Computed values

At the DFT-r2SCAN level, Ta4GaSi in I422 shows a total magnetic moment of 0.00 μB/formula unit.
According to r²SCAN+rVV10, YInP2 in P3m1 has a total magnetic moment of 0.00 μB/formula unit.